Computed values

According to HSE, Si vacancy in MgSiP2 (Pna21) (remark: further charges may be stable) has a transition level ε(2+/0) measured from the VBM of 0.74 eV, a transition level ε(2+/0) measured down from the CBM of 1.81 eV, a transition level ε(0/2-) measured from the VBM of 2.19 eV, a transition level ε(0/2-) measured down from the CBM of 0.35 eV, a transition level ε(2-/4-) measured from the VBM of 2.22 eV and a transition level ε(2-/4-) measured down from the CBM of 0.33 eV.
At the r²SCAN+rVV10 with HSE06 band edges level, a vacant Bi site in BiScS3 (#11) (remark: further charges may be stable) shows a transition level ε(3+/1+) measured from the VBM of 0.06 eV, a transition level ε(3+/1+) measured down from the CBM of 1.76 eV, a transition level ε(1+/1-) measured from the VBM of 0.66 eV, a transition level ε(1+/1-) measured down from the CBM of 1.15 eV, a transition level ε(1-/3-) measured from the VBM of 0.92 eV and a transition level ε(1-/3-) measured down from the CBM of 0.90 eV.
According to HSE, N on O's site in orthorhombic LaGaO3 (Pnma) (site 8d at 0.23 0.54 0.73) has a transition level ε(0/1-) measured from the VBM of 1.98 eV and a transition level ε(0/1-) measured down from the CBM of 3.44 eV.
At the HSE level, a vacant S site in Mg3HgS4 (#31) (site 4b, x/a = 0.24, y/b = 0.34, z/c = 0.13) (remark: further charges may be stable) shows a transition level ε(2+/0) measured from the VBM of 1.77 eV and a transition level ε(2+/0) measured down from the CBM of 1.46 eV.
According to r²SCAN with HSE06 band edges, As on the S site in Bi3In4S10 (#2) (on the 2i (0.37, 0.52, 0.9) site) has a transition level ε(3+/1-) measured from the VBM of 0.51 eV and a transition level ε(3+/1-) measured down from the CBM of 1.07 eV.
According to r²SCAN with HSE06 band edges, C on O's site in Zn2Te3O8 (C2/c) (site 8f at 0.24 0.52 0.46) (remark: further charges may be stable) has a transition level ε(4+/2+) measured from the VBM of 1.59 eV and a transition level ε(4+/2+) measured down from the CBM of 3.16 eV.
According to r²SCAN with HSE06 band edges, a Bi-on-Mo antisite in α-dibismuth trimolybdenum dodecaoxide (reduced coordinates (0.04, 0.61, 0.42), position 4e) has a transition level ε(0/1-) measured from the VBM of 0.90 eV and a transition level ε(0/1-) measured down from the CBM of 2.78 eV.
At the PBE0 level, Sr on the La site neighboring Zr on the La site in hexagonal lanthanum oxide (#164) (remark: the host may rearrange around Sr_La–Zr_La(-1)) shows a transition level ε(0/1-) measured from the VBM of 5.25 eV and a transition level ε(1-/2-) measured from the VBM of 5.38 eV.
According to HSE, Li on the Ca site in CaZrGeO5 (#2) has a transition level ε(2+/1+) measured from the VBM of 0.76 eV, a transition level ε(2+/1+) measured down from the CBM of 4.91 eV, a transition level ε(1+/0) measured from the VBM of 0.95 eV, a transition level ε(1+/0) measured down from the CBM of 4.72 eV, a transition level ε(0/1-) measured from the VBM of 1.23 eV and a transition level ε(0/1-) measured down from the CBM of 4.44 eV.
According to HSE, a vacant N site in alpha-strontium cyanamide (4c site (0.42, 0.25, 0.32)) has a transition level ε(1+/0) measured from the VBM of 3.76 eV, a transition level ε(1+/0) measured down from the CBM of 1.08 eV, a transition level ε(0/1-) measured from the VBM of 4.62 eV and a transition level ε(0/1-) measured down from the CBM of 0.22 eV.
At the r²SCAN with HSE06 band edges level, a Cu-on-Ba antisite in BaCuScS3 (#63) shows a transition level ε(0/1-) measured from the VBM of 0.03 eV and a transition level ε(0/1-) measured down from the CBM of 1.74 eV.
According to HSE, a vacant Se site in Ag2CdSiTe2Se2 (#5) (remark: further charges may be stable) has a transition level ε(2+/0) measured from the VBM of 0.10 eV, a transition level ε(2+/0) measured down from the CBM of 1.23 eV, a transition level ε(0/1-) measured from the VBM of 1.19 eV and a transition level ε(0/1-) measured down from the CBM of 0.14 eV.